Simulation summary

Crystal, Symmetry, Theory, Result
Mg11Pd4In9, Cmmm, DFT-r2SCAN, convex hull distance ΔE_hull 6 meV atom⁻¹; cohesive energy 2.72 eV/atom; density of states at the Fermi level 0.29 per eV per atom; bare linear specific-heat coefficient γ_b 16.3 mJ/(mol K²); crystal density 5.85 g cm⁻³
Ru2Si3 (ruthenium sesquisilicide), No. 139, PBEsol+DMFT, electronic specific heat coefficient 19.425 mJ/(mol K²)
Na3Ce3CrO8, No. 166, r2SCAN+U, density of states at the Fermi level 0.56 per eV per atom; bare linear specific-heat coefficient γ_b 19.7 mJ/(mol K²); crystal density 4.98 g cm⁻³
W2Ru6B, No. 225, DFT-r2SCAN, convex hull distance ΔE_hull 20 meV atom⁻¹; cohesive energy 6.76 eV/atom; density of states at the Fermi level 0.38 per eV per atom; bare linear specific-heat coefficient γ_b 8.10 mJ/(mol K²); crystal density 13.65 g cm⁻³; DFT+SOC formation energy -0.102 eV/atom
MnCr(PO4)2, No. 11, r2SCAN+U, constant-volume heat capacity at 50 K 17 J/(mol K); constant-volume heat capacity at 100 K 64 J/(mol K); constant-volume heat capacity at 200 K 143 J/(mol K); constant-volume heat capacity at 298 K 191 J/(mol K); constant-volume heat capacity at 600 K 258 J/(mol K); constant-volume heat capacity at 1000 K 282 J/(mol K)
LaSc3TiS8, No. 166, "a learned potential, quasi-harmonic to first order, at constant pressure, without any electrons' part, on a structure that the potential relaxed and DFT didn't", constant-pressure heat capacity at room temperature from a machine-learning potential 295 J/(mol K)
Cu2ZrTeSeS, No. 12, DFT-r2SCAN, constant-volume heat capacity at 50 K 50.4 J/(mol K); constant-volume heat capacity at 100 K 99.0 J/(mol K); constant-volume heat capacity at 200 K 132.0 J/(mol K); constant-volume heat capacity at 298 K 141.0 J/(mol K); constant-volume heat capacity at 600 K 147.6 J/(mol K); constant-volume heat capacity at 1000 K 148.8 J/(mol K)
Pd2PtSe6, No. 12, r2SCAN+rVV10, convex hull distance ΔE_hull 30 meV atom⁻¹; cohesive energy 3.80 eV/atom; density of states at the Fermi level 0.11 per eV per atom; bare linear specific-heat coefficient γ_b 2.43 mJ/(mol K²); crystal density 7.29 g cm⁻³; DFT+SOC formation energy -0.329 eV/atom
BaSrNi, No. 11, r2SCAN+rVV10, convex hull distance ΔE_hull 73 meV atom⁻¹; cohesive energy 2.98 eV/atom; density of states at the Fermi level 0.67 per eV per atom; bare linear specific-heat coefficient γ_b 4.71 mJ/(mol K²); crystal density 3.78 g cm⁻³
δ-Al3Ni2, -, PBEsol+DMFT, electronic specific heat coefficient 3.510 mJ/(mol K²)
CuSi2P3, No. 44, DFT-r2SCAN, lowest optical phonon frequency at Γ (imaginary shown as negative) 103.9 cm⁻¹; linear CTE α_avg (300 K) 5.112 ×10⁻⁶ K⁻¹; mean Gruneisen parameter ⟨γ⟩ (300 K) 0.858; isobaric heat capacity at room temperature 123.30 J/(mol K); 298.15 K entropy 127.32 J/(mol K)
Si27O52, No. 5, "a learned potential, harmonic, on a structure that the potential relaxed and DFT didn't", "first phononic band gap edge ratio from a machine-learned interatomic potential (upper/lower, 1 when there is no gap) 1.18; vibrational zero-point energy calculated with a machine learning force field 105.9 meV atom⁻¹; vibrational entropy at 298 K from a machine-learning potential 1082 J/(mol K)"